First-principles data

According to CCSD(T) embedded in RPA+, diffusion of interstitial titanium in Si (elemental silicon) (neutral, unpaired electrons: 2) (remark: The program warned of gap_may_close; The program warned of embedding_orbital_count_uncertain and gap_may_close) has an E_mig for diffusion in three dimensions of 2.05 eV.
At the r2SCAN+rVV10 level, tetragonal Na3PaF8(001)/defect chalcopyrite ZnAl2Se4(100) shows a work of separation of 0.152 J m-2, a smallest cross-interface atomic separation of 3.24 Å and an interface dipole of -0.464 eV.
At the r2SCAN+U level, MnNiCuO4 (space group No. 74) shows a calculated VBM-to-CBM gap of the insulating spin channel of 2.18 eV.
According to r2SCAN with HSE06 band edges, O vacancy in BaSiO3 (space group R-3m) (site 18h at 0.14 0.86 0.56) (remark: further charges may be stable) has a number of unpaired electrons per defect of charge +2 of 0.00, a number of unpaired electrons per defect of charge +1 of 1 and a number of unpaired electrons per defect of charge 0 of 0.00.